Computed values

When Mg2SbAs3 in Cmc21 is calculated with r2SCAN meta-GGA, the volume of the conventional unit cell is 661.9 Å³, the number of formula units Z is 4 and the volume per atom is 27.58 Å³.
We ran MACE-MPA-0 (machine-learned potential) on Sr2BiNbO6 in Pmm2 and found that its volume of the conventional unit cell (Z = 1) is 175.3 Å³ and its volume per atom is 17.53 Å³.
We ran DFT (PBEsol) on Mg4IBr7 in Cm and found that its cell volume is 643.3 Å³ and its number of formula units Z is 2.
We ran DFT (PBEsol) on FeTi in R$\bar{3}$m and found that its cell volume (hexagonal axes, 6 atoms) is 74.13 Å³ and its volume per atom is 12.36 Å³.